First-principles data

1. SrCu$_{2}$SiS$_{4}$ in I$\bar{4}$2m: MACE-MPA-0 (machine-learned potential) (remark: doubtful: it relaxed to a cell whose proportions differ from the given one's by over 8%) volume of the unit cell 329.3 Å³, number of formula units Z 2, volume per atom 20.58 Å³
2. Pd$_{16}$Se$_{3}$ in C222: DFT (r2SCAN) volume of the unit cell (Z = 4) 1289 Å³
3. InGa$_{3}$P$_{3}$Sb in Pm: BEEF-vdW volume of the unit cell 198.0 Å³, number of atoms in the cell 8, volume per atom 24.74 Å³
4. La2CuSi in Amm2: HISS+SOC volume of the unit cell 209.6 Å³, number of formula units Z 2